First-principles data

crystal & symmetry & method & Curie temperature from exchange parameters fitted to energies of magnetic configurations [K] \\
\hline
trivanadium pentoxide (V$_{3}$O$_{5}$) & P$\bar{1}$, No. 2 & r2SCAN+U fit to orders, Monte Carlo & 135 \\